Simulation summary

r2SCAN gives Sc4LiCu [Cmmm, orthorhombic] (remark: another spin order may be lower) a net moment of 2.37 μB/formula unit.